DFT results

[r²SCAN] Tl₂Ag₂MnO₆ in C2/m, monoclinic: electron occupation of the 3d subshell per manganese atom = 4.8, occupied Mn 3d band center relative to the valence band maximum = -3.82 eV, electron occupation of the 2p subshell per oxygen atom = 4.9, occupied O 2p band center relative to the valence band maximum = -3.34 eV